Computed values

Task: estimate the GGA-PBEsol result for tetragonal Sr-Bi compound Sr2Bi in I4/mmm.
Answer: unit-cell volume 454.6 Å³ and number of atoms in the cell 12

Q: What does SevenNet-0 (machine-learned potential) give for triclinic CdGaAlSSe3 in P1?
A: The unit-cell volume is 182.4 Å³ and the number of atoms in the cell is 7.

Q: What does MACE-MPA-0 (machine-learned potential) give for ZrTiO4 in P2/c?
A: The unit-cell volume (12 atoms) is 160.6 Å³ and the volume per atom is 13.38 Å³.

Task: estimate the r2SCAN+rVV10 result for BaSrAl8Te14 in Pm.
Answer: unit-cell volume 807.1 Å³, number of atoms in the cell 24 and volume per atom 33.63 Å³

Task: estimate the GGA-PBEsol result for monoclinic Sc3SiSe2 in C2/c.
Answer: unit-cell volume (24 atoms) 474.6 Å³

Q: What does r2SCAN+D3(BJ) give for Cs2RbWF6 in Fm-3m?
A: The unit-cell volume is 815.9 Å³ and the number of formula units Z is 4.

Q: What does r²SCAN give for HoCuAsO in P4/nmm?
A: The unit-cell volume is 128.3 Å³ and the number of formula units Z is 2.

Task: estimate the r²SCAN result for tetragonal LaSmSiO5 in I4/mmm.
Answer: unit-cell volume 406.4 Å³ and number of atoms in the cell 32

Q: What does r²SCAN give for monoclinic Ba-Mg-In compound Ba3Mg7In2 in P2/m?
A: The unit-cell volume (12 atoms) is 396.4 Å³.

Q: What does r2SCAN+rVV10 give for tetragonal InSn2Br5 (indium tin bromide) in I4/mcm?
A: The unit-cell volume is 974.4 Å³, the number of formula units Z is 4 and the volume per atom is 30.45 Å³.

Task: estimate the optB88-vdW result for orthorhombic Ti-Rh compound TiRh2 in Cmmm.
Answer: unit-cell volume (12 atoms) 174.7 Å³

Q: What does WC give for cubic Rh-Cu-Al compound RhCuAl2 in Fm-3m?
A: The unit-cell volume (Z = 4) is 210.1 Å³.

Q: What does r²SCAN give for tetragonal SrPdBN in P4/nmm?
A: The unit-cell volume (Z = 2) is 118.5 Å³.

Q: What does GGA-PBEsol give for monoclinic TaNb3As2P2 in C2?
A: The unit-cell volume is 261.1 Å³ and the number of formula units Z is 2.

Q: What does GGA-PBEsol give for tetragonal Ta-W compound TaW2 in I4/mmm?
A: The unit-cell volume is 97.51 Å³ and the number of formula units Z is 2.

Task: estimate the MACE-MPA-0 (machine-learned potential) result for monoclinic Y-Zn-Cd-In compound Y3ZnCd2In6 in C2/m.
Answer: unit-cell volume (Z = 2) 580.4 Å³